| Compound | Space group | Case | Functional | Remark | Result |
|---|---|---|---|---|---|
| ferroelectric TaLiO3 | - | Ti at the Ta position (TiTa) | r²SCAN with HSE06 band edges | - | charge-state transition level (2+/3+) referenced to the VBM 1.00 eV; charge-state transition level (2+/3+) under the CBM 4.38 eV; charge-state transition level (2-/1-) referenced to the VBM 4.90 eV; charge-state transition level (2-/1-) under the CBM 0.48 eV |
| Al2Ca4Si2O11 | C2, monoclinic | N at the O position (NO), Wyckoff site 4c, atomic coordinates 0.02, 0.79, 0.75 | DD-RSH-CAM | - | charge-state transition level (0/1+) referenced to the VBM 1.87 eV; charge-state transition level (0/1+) under the CBM 6.51 eV; charge-state transition level (1-/0) referenced to the VBM 3.06 eV; charge-state transition level (1-/0) under the CBM 5.32 eV |
| RbH2PO2 | Pnma, orthorhombic | H vacancy defect (VH) | DD-RSH-CAM | From another starting structure this defect rearranged the whole cell, so a lower form exists, its energies are upper limits, and its levels may be wrong | charge-state transition level (0/1+) referenced to the VBM 4.18 eV; charge-state transition level (0/1+) under the CBM 5.58 eV; charge-state transition level (1-/0) referenced to the VBM 6.42 eV; charge-state transition level (1-/0) under the CBM 3.34 eV |
| Ti5Pb5O14 | P1, triclinic | Ti vacancy defect (VTi), 1a (0.62, 0.96, 0.8) | r²SCAN with HSE06 band edges | further charges may be stable; Its formation energy is below zero at every Fermi level, so either the crystal takes up this defect in bulk, or a competing phase that would limit it isn't listed | charge-state transition level (0/2+) referenced to the VBM 0.53 eV; charge-state transition level (0/2+) under the CBM 0.85 eV; charge-state transition level (2-/0) referenced to the VBM 0.75 eV; charge-state transition level (2-/0) under the CBM 0.63 eV |
| MoTeO6 | R-3 | interstitial O | HSE06 hybrid DFT | - | charge-state transition level (1+/2+) referenced to the VBM 1.53 eV; charge-state transition level (1+/2+) under the CBM 1.34 eV |
| hexagonal GaTe | - | Br at the Te position (BrTe) | r²SCAN+rVV10 with HSE06 band edges | - | charge-state transition level (1-/1+) referenced to the VBM 0.64 eV; charge-state transition level (1-/1+) under the CBM 0.25 eV |
| WO3 | Pbcn, orthorhombic | Cl at the O position (ClO), 8d: 0.22, 0.49, 0.01 | HSE06 hybrid DFT | further charges may be stable | charge-state transition level (0/1+) referenced to the VBM 2.88 eV; charge-state transition level (0/1+) under the CBM 0.00 eV |
| perovskite CaCsF3 | - | Ba at the Cs position (BaCs) | r²SCAN with HSE06 band edges | further charges may be stable | charge-state transition level (0/1+) referenced to the VBM 8.19 eV; charge-state transition level (0/1+) under the CBM 1.05 eV |
| Al7InN8 | Cm, monoclinic | antisite N on the In sublattice (NIn) | DD-RSH-CAM | - | charge-state transition level (1+/2+) referenced to the VBM 1.66 eV; charge-state transition level (1+/2+) under the CBM 3.62 eV; charge-state transition level (0/1+) referenced to the VBM 2.98 eV; charge-state transition level (0/1+) under the CBM 2.30 eV |
| chalcopyrite CuGaS2 | I-42d | S vacancy | DD-RSH-CAM | - | charge-state transition level (1-/0) referenced to the VBM 2.19 eV; charge-state transition level (1-/0) under the CBM 0.58 eV; charge-state transition level (2-/1-) referenced to the VBM 2.40 eV; charge-state transition level (2-/1-) under the CBM 0.36 eV |
| VMg2N3 | Cmc2_1, orthorhombic | Dy at the Mg position (Dy_Mg) | r²SCAN with HSE06 band edges | further charges may be stable; 4f levels left out | charge-state transition level (0/1+) referenced to the VBM 2.58 eV; charge-state transition level (0/1+) under the CBM 0.47 eV |
| Cd2GeP4 | Pnma | P vacancy, site 4c at 0.1 0.25 0.96 | r²SCAN with HSE06 band edges | - | charge-state transition level (0/1+) referenced to the VBM 0.59 eV; charge-state transition level (0/1+) under the CBM 0.68 eV; charge-state transition level (1-/0) referenced to the VBM 0.67 eV; charge-state transition level (1-/0) under the CBM 0.59 eV; charge-state transition level (2-/1-) referenced to the VBM 1.02 eV; charge-state transition level (2-/1-) under the CBM 0.24 eV |